Calculated properties

formula	space group	method	remark	mixing energy relative to Pt2CuAl and Ag2CuAl in the P4/mmm structure [meV/atom]
Ag3PtCu2Al2	Fmmm	r²SCAN	doubtful: the cell and its end members may not have kept one structure	12.13